DFT (PBEsol) run on NiPtCo (P3m1) (remark: another spin order may be lower) finished: total magnetic moment = 2.66 μB per formula unit
revTPSS run on La4Sb2Te (I4/mmm) finished: net moment per formula unit = 0.00 μB